{"compound": "Sr6ZrO8", "space_group": "Fm-3m", "method": "r2SCAN shifted to the HSE06 gap", "long-wavelength index of refraction": 1.81, "optical dielectric constant": 3.29, "refractive index at 589 nm": 1.85, "constringence": 37, "photon energy at which the direct absorption coefficient reaches 1 μm⁻¹ [eV]": 5.33, "calculated absorption threshold measured from the band-gap energy [eV]": 0.03}
{"compound": "rhombohedral Pb3P2O8", "measured": "Pb3P2O8 (hexagonal): refractive index 1.95 (at 589 nm)", "method": "r2SCAN shifted to the HSE06 gap + SOC", "long-wavelength index of refraction": 2.09, "optical dielectric constant": 4.39, "refractive index at 589 nm": 2.15, "Δn(λ → ∞)": 0.021, "refractive-index anisotropy at 589 nm": 0.027, "constringence": 26}
{"compound": "triclinic C9H20LiN3O2S", "space_group": "P-1, No. 2", "method": "r2SCAN+rVV10 shifted to the HSE06 gap", "long-wavelength index of refraction": 1.59, "optical dielectric constant": 2.54, "refractive index at 589 nm": 1.61, "Δn(λ → ∞)": 0.140, "refractive-index anisotropy at 589 nm": 0.153, "constringence": 48}
{"compound": "LiTlSnF4", "space_group": "P21/m", "method": "r2SCAN shifted to the HSE06 gap", "long-wavelength index of refraction": 1.84, "optical dielectric constant": 3.37, "refractive index at 589 nm": 1.90, "Δn(λ → ∞)": 0.120, "refractive-index anisotropy at 589 nm": 0.177, "constringence": 16}